Calculated properties

HISS predicts that ICl3 (space group No. 2) (at 6 GPa) has a theoretical direct gap E_g,dir of 3.089 eV.